Computed values

Task: estimate the DFT (r2SCAN) result for Y10In3As3 (space group P-62m).
Answer: number of electrons outside the atoms per formula unit 0.46